Calculated properties

Task: estimate the r²SCANh result for InB$_{15}$As$_8$P$_8$ (C2, no. 5).
Answer: cell volume V (Z = 2) 851.2 Å³

Q: What does r²SCAN give for TlSr2Al2F11 (I4/mmm)?
A: The cell volume V is 459.2 Å³ and the number of formula units Z is 2.

Q: What does HSE give for Hg$_3$ZrSe$_2$Br$_6$ (P2$_1$/c, no. 14)?
A: The cell volume V is 773.8 Å³ and the number of atoms in the cell is 24.

Task: estimate the GGA-PBEsol result for BaCu$_2$S$_2$ (I4/mmm, no. 139).
Answer: cell volume V (Z = 2) 182.9 Å³